DFT results

According to hybrid DFT (HSE06), Ca₁₅PoS₁₄ (P-3m1) has a theoretical smallest valence-to-conduction band separation at the same k-point of 2.07 eV and a theoretical electronic band gap E_g with SOC included of 0.21 eV. According to hybrid DFT (HSE06), Hg₈Mo₃O₁₃ (P2/c) has a theoretical smallest valence-to-conduction band separation at the same k-point of 2.04 eV and a theoretical electronic band gap E_g with SOC included of 1.99 eV. At the hybrid DFT (HSE06) level, Y₂ScZrO₅N (P2₁) shows a theoretical smallest valence-to-conduction band separation at the same k-point of 4.31 eV and a theoretical electronic band gap E_g with SOC included of 4.22 eV. At the hybrid DFT (HSE06) level, chromium pentafluoride (P2₁) shows a theoretical smallest valence-to-conduction band separation at the same k-point of 3.02 eV. At the hybrid DFT (HSE06) level, calcium scandate (Pnma) shows a theoretical smallest valence-to-conduction band separation at the same k-point of 5.22 eV. At the hybrid DFT (HSE06) level, CsCl3 (Pnma) shows a theoretical smallest valence-to-conduction band separation at the same k-point of 3.92 eV and a theoretical electronic band gap E_g with SOC included of 3.87 eV. At the hybrid DFT (HSE06) level, CsMoO₃F (P4bm) shows a theoretical smallest valence-to-conduction band separation at the same k-point of 2.87 eV. According to hybrid DFT (HSE06), aluminum monosulfide (R3m) has a theoretical smallest valence-to-conduction band separation at the same k-point of 3.30 eV. At the hybrid DFT (HSE06) level, TlLuBeF₆ (P2₁/m) shows a theoretical smallest valence-to-conduction band separation at the same k-point of 6.81 eV, a theoretical electronic band gap E_g with SOC included of 6.31 eV and a theoretical lowest direct energy gap with spin–orbit effects of 6.47 eV. At the hybrid DFT (HSE06) level, SrLa₃MgAlO₈ (Amm2) shows a theoretical smallest valence-to-conduction band separation at the same k-point of 4.34 eV, a theoretical electronic band gap E_g with SOC included of 4.19 eV, a D_calc of 6.21 g/cm3 and a signed distance to the hull of all other phases (positive above) of 19 meV per atom. At the hybrid DFT (HSE06) level, FeGeSi (Cmce) shows a theoretical smallest valence-to-conduction band separation at the same k-point of 1.28 eV. At the hybrid DFT (HSE06) level, MgCd₂As₂ (P-3m1) shows a theoretical smallest valence-to-conduction band separation at the same k-point of 0.55 eV and a theoretical electronic band gap E_g with SOC included of 0.43 eV. At the hybrid DFT (HSE06) level, Rb₂BaNpS₄ (P2/m) shows a theoretical smallest valence-to-conduction band separation at the same k-point of 2.43 eV. At the hybrid DFT (HSE06) level, SrNdAlO4 (I4mm) (remark: 4f levels left out) shows a theoretical smallest valence-to-conduction band separation at the same k-point of 5.00 eV. According to hybrid DFT (HSE06), SrFe₂(SeO₃)₄ (P2/m) has a theoretical smallest valence-to-conduction band separation at the same k-point of 3.50 eV. According to hybrid DFT (HSE06), Pt₂Sn₂SeS (P2₁) has a theoretical smallest valence-to-conduction band separation at the same k-point of 1.04 eV. At the hybrid DFT (HSE06) level, SrNi₂V₂O₈·2H₂O (C2/m) shows a theoretical smallest valence-to-conduction band separation at the same k-point of 4.29 eV. At the hybrid DFT (HSE06) level, Co₂(PO₄)Cl (C2/c) shows a theoretical smallest valence-to-conduction band separation at the same k-point of 4.54 eV. At the hybrid DFT (HSE06) level, YCr(BO₃)₂ (R-3) shows a theoretical smallest valence-to-conduction band separation at the same k-point of 5.18 eV, a theoretical electronic band gap E_g with SOC included of 5.17 eV, a D_calc of 4.23 g/cm3 and a signed distance to the hull of all other phases (positive above) of 15 meV per atom. At the hybrid DFT (HSE06) level, Cs₂CuBr₂Cl₂ (Cmce) shows a theoretical smallest valence-to-conduction band separation at the same k-point of 2.74 eV. At the r2SCANh level, BaPbTi2O6 (P3m1) shows a theoretical smallest valence-to-conduction band separation at the same k-point of 3.54 eV, a theoretical electronic band gap E_g with SOC included of 3.31 eV, a D_calc of 6.86 g/cm3 and a signed distance to the hull of all other phases (positive above) of 27 meV per atom. According to hybrid DFT (HSE06), Cs₂NbBr₄F₂ (C2/m) has a theoretical smallest valence-to-conduction band separation at the same k-point of 2.58 eV. According to hybrid DFT (HSE06), Ag3In(PO4)2 (C2/m) has a theoretical smallest valence-to-conduction band separation at the same k-point of 3.30 eV and a theoretical electronic band gap E_g with SOC included of 2.96 eV. At the hybrid DFT (HSE06) level, Ca₂GeS₄ (Ama2) shows a theoretical smallest valence-to-conduction band separation at the same k-point of 3.62 eV and a theoretical electronic band gap E_g with SOC included of 3.62 eV.